DFT results

According to r2SCAN+rVV10, WIrSe₅ (P-1) has a conventional cell volume (56 atoms) of 1191 Å³. At the GGA-PBEsol level, Cu₄NiCo (P3m1) shows a conventional cell volume (6 atoms) of 65.90 Å³. At the r2SCAN+rVV10 level, Ra3AsBr3 (Pm-3m) shows a conventional cell volume (7 atoms) of 311.0 Å³. According to r2SCAN+U, BiLaO₃ (C2/m) has a conventional cell volume of 363.8 Å³ and a number of atoms in the cell of 20.